Calculated properties

We ran r²SCAN on CsNaSeO₄ (I4̄) and found that its conventional cell volume is 326.1 Å³ and its number of atoms in the cell is 14.
When Cu₄Ir₂La₃ (C2/m) is calculated with r²SCAN, the conventional cell volume is 375.8 Å³ and the number of formula units Z is 2.